| Crystal | Space group | Method | Result |
|---|---|---|---|
| Sc5Cu4In | P4/mmm | DFT-r2SCAN | 3d orbital population per Sc atom (occupied states) 1.9; DOS-weighted average of E − E_F over occupied Sc 3d states -1.87 eV; 3d orbital population per Cu atom (occupied states) 9.7; DOS-weighted average of E − E_F over occupied Cu 3d states -3.36 eV; 5s orbital population per In atom (occupied states) 1.2; DOS-weighted average of E − E_F over occupied In 5s states -5.96 eV |
| LaPd2Au3 | Imm2, orthorhombic | DFT-r2SCAN | 5d orbital population per Au atom (occupied states) 9.7; DOS-weighted average of E − E_F over occupied Au 5d states -4.56 eV |
| La4GaGe3 | Pmm2, orthorhombic | DFT-r2SCAN | 4p orbital population per Ga atom (occupied states) 2.1; DOS-weighted average of E − E_F over occupied Ga 4p states -1.80 eV; 4s orbital population per Ge atom (occupied states) 1.3; DOS-weighted average of E − E_F over occupied Ge 4s states -8.38 eV; 4p orbital population per Ge atom (occupied states) 2.8; DOS-weighted average of E − E_F over occupied Ge 4p states -2.34 eV |
| La2Fe2In | Immm | DFT-r2SCAN | 5d orbital population per La atom (occupied states) 2.3; DOS-weighted average of E − E_F over occupied La 5d states -1.72 eV; 4f orbital population per La atom (occupied states) 0.2; DOS-weighted average of E − E_F over occupied La 4f states -1.11 eV; 3d orbital population per Fe atom (occupied states) 6.6; DOS-weighted average of E − E_F over occupied Fe 3d states -2.54 eV |
| SrLa2IrO6 | P21/c | DFT-r2SCAN | 2p orbital population per O atom (occupied states) 4.9; centroid of the occupied O 2p PDOS (E_VBM = 0) -3.61 eV |
| La5Ga4SnSb10 | P1 | r²SCAN+rVV10 | 5d orbital population per La atom (occupied states) 2.1; DOS-weighted average of E − E_F over occupied La 5d states -2.58 eV; 4f orbital population per La atom (occupied states) 0.2; DOS-weighted average of E − E_F over occupied La 4f states -1.57 eV; 4s orbital population per Ga atom (occupied states) 1.2; DOS-weighted average of E − E_F over occupied Ga 4s states -6.32 eV |
| Al2MoF9 | P-3m1 | r²SCAN+U | 3p orbital population per Al atom (occupied states) 0.5; centroid of the occupied Al 3p PDOS (E_VBM = 0) -6.22 eV; 4d orbital population per Mo atom (occupied states) 3.8; centroid of the occupied Mo 4d PDOS (E_VBM = 0) -2.42 eV; 2p orbital population per F atom (occupied states) 5.7; centroid of the occupied F 2p PDOS (E_VBM = 0) -4.68 eV |
| Ca3Fe2Ga2O10 | Pc, monoclinic | r²SCAN+U | 3d orbital population per Fe atom (occupied states) 5.6; centroid of the occupied Fe 3d PDOS (E_VBM = 0) -5.56 eV; 4s orbital population per Ga atom (occupied states) 0.5; centroid of the occupied Ga 4s PDOS (E_VBM = 0) -5.78 eV; 4p orbital population per Ga atom (occupied states) 0.8; centroid of the occupied Ga 4p PDOS (E_VBM = 0) -3.50 eV |
| Y3NiAl3Sn2 | P-62m | DFT-r2SCAN | 5s orbital population per Sn atom (occupied states) 1.2; DOS-weighted average of E − E_F over occupied Sn 5s states -8.05 eV; 5p orbital population per Sn atom (occupied states) 3.0; DOS-weighted average of E − E_F over occupied Sn 5p states -2.79 eV |
| YCu3Te3 | Pnnm, orthorhombic | DFT-r2SCAN | 4d orbital population per Y atom (occupied states) 2.1; 3d orbital population per Cu atom (occupied states) 9.8; centroid of the occupied Cu 3d PDOS (E_VBM = 0) -2.87 eV; 5s orbital population per Te atom (occupied states) 1.7; centroid of the occupied Te 5s PDOS (E_VBM = 0) -12.03 eV; 5p orbital population per Te atom (occupied states) 4.7 |
| BaCo2Ga3 | Cmcm | DFT-r2SCAN | 5p orbital population per Ba atom (occupied states) 5.9; DOS-weighted average of E − E_F over occupied Ba 5p states -13.64 eV; 3d orbital population per Co atom (occupied states) 7.8; DOS-weighted average of E − E_F over occupied Co 3d states -2.23 eV; 4s orbital population per Ga atom (occupied states) 1.2; DOS-weighted average of E − E_F over occupied Ga 4s states -6.75 eV |
| Mg5Ag4Zn2 | P-1, triclinic | DFT-r2SCAN | 4d orbital population per Ag atom (occupied states) 9.9; DOS-weighted average of E − E_F over occupied Ag 4d states -5.50 eV; 3d orbital population per Zn atom (occupied states) 10; DOS-weighted average of E − E_F over occupied Zn 3d states -7.75 eV |
| NaAmO2 | I41/amd | DFT-r2SCAN | 6d orbital population per Am atom (occupied states) 1.3; DOS-weighted average of E − E_F over occupied Am 6d states -4.59 eV; 5f orbital population per Am atom (occupied states) 6.3; DOS-weighted average of E − E_F over occupied Am 5f states -0.84 eV; 2p orbital population per O atom (occupied states) 4.9; DOS-weighted average of E − E_F over occupied O 2p states -4.14 eV |
| C6H11Cl13N2Zn6 | C2, monoclinic | r²SCAN+rVV10 | 2p orbital population per N atom (occupied states) 3.1; centroid of the occupied N 2p PDOS (E_VBM = 0) -5.54 eV; 1s orbital population per H atom (occupied states) 0.7; centroid of the occupied H 1s PDOS (E_VBM = 0) -5.05 eV; 3d orbital population per Zn atom (occupied states) 10; centroid of the occupied Zn 3d PDOS (E_VBM = 0) -5.44 eV |
| NH4BPO4F | P213, cubic | DFT-r2SCAN | 2p orbital population per N atom (occupied states) 4.2; centroid of the occupied N 2p PDOS (E_VBM = 0) -6.57 eV; 1s orbital population per H atom (occupied states) 0.4; centroid of the occupied H 1s PDOS (E_VBM = 0) -6.59 eV; 2p orbital population per B atom (occupied states) 1.0; centroid of the occupied B 2p PDOS (E_VBM = 0) -6.01 eV |
| Zr6N | P-31m, trigonal | DFT-r2SCAN | 4d orbital population per Zr atom (occupied states) 2.9; DOS-weighted average of E − E_F over occupied Zr 4d states -1.42 eV; 2p orbital population per N atom (occupied states) 4.1; DOS-weighted average of E − E_F over occupied N 2p states -4.88 eV |
| K6Na2MnW6O24·12H2O | R-3m | r²SCAN+U | 3p orbital population per K atom (occupied states) 6.0; centroid of the occupied K 3p PDOS (E_VBM = 0) -11.09 eV; 3d orbital population per Mn atom (occupied states) 4.8; centroid of the occupied Mn 3d PDOS (E_VBM = 0) -3.36 eV; 5d orbital population per W atom (occupied states) 3.0; centroid of the occupied W 5d PDOS (E_VBM = 0) -3.96 eV |
| HfTiZnIn | P4mm | DFT-r2SCAN | 5d orbital population per Hf atom (occupied states) 3.4; DOS-weighted average of E − E_F over occupied Hf 5d states -1.79 eV; 3d orbital population per Ti atom (occupied states) 3.0; DOS-weighted average of E − E_F over occupied Ti 3d states -1.48 eV; 3d orbital population per Zn atom (occupied states) 9.9; DOS-weighted average of E − E_F over occupied Zn 3d states -7.24 eV |
| CoRh6Pt | C2/m, monoclinic | DFT-r2SCAN | 3d orbital population per Co atom (occupied states) 7.5; DOS-weighted average of E − E_F over occupied Co 3d states -2.94 eV; 4d orbital population per Rh atom (occupied states) 8.2; DOS-weighted average of E − E_F over occupied Rh 4d states -3.03 eV; 5d orbital population per Pt atom (occupied states) 8.8; DOS-weighted average of E − E_F over occupied Pt 5d states -3.91 eV |
| MgTaOsAl | F-43m, cubic | DFT-r2SCAN | 5d orbital population per Ta atom (occupied states) 4.3; centroid of the occupied Ta 5d PDOS (E_VBM = 0) -2.37 eV; 5d orbital population per Os atom (occupied states) 7.2; centroid of the occupied Os 5d PDOS (E_VBM = 0) -2.64 eV; 3p orbital population per Al atom (occupied states) 2.8; centroid of the occupied Al 3p PDOS (E_VBM = 0) -3.24 eV |
| Ba4GaI2Br | P2/m, monoclinic | r²SCAN+rVV10 | 5p orbital population per Ba atom (occupied states) 6.0; DOS-weighted average of E − E_F over occupied Ba 5p states -14.66 eV; 4s orbital population per Ga atom (occupied states) 1.7; DOS-weighted average of E − E_F over occupied Ga 4s states -5.21 eV; 4p orbital population per Ga atom (occupied states) 3.6; DOS-weighted average of E − E_F over occupied Ga 4p states -0.54 eV |
| YScPdPt | Amm2, orthorhombic | DFT-r2SCAN | 5d orbital population per Pt atom (occupied states) 9.0; DOS-weighted average of E − E_F over occupied Pt 5d states -3.53 eV |
| KSb3O4Br2 | Amm2 | DFT-r2SCAN | 2p orbital population per O atom (occupied states) 5.0; centroid of the occupied O 2p PDOS (E_VBM = 0) -3.68 eV; 4p orbital population per Br atom (occupied states) 5.6; centroid of the occupied Br 4p PDOS (E_VBM = 0) -1.51 eV |
| LaPt2Al9 | I41/amd, tetragonal | DFT-r2SCAN | 5d orbital population per La atom (occupied states) 2.3; DOS-weighted average of E − E_F over occupied La 5d states -2.77 eV; 4f orbital population per La atom (occupied states) 0.2; DOS-weighted average of E − E_F over occupied La 4f states -1.37 eV; 5d orbital population per Pt atom (occupied states) 9.0; DOS-weighted average of E − E_F over occupied Pt 5d states -4.99 eV |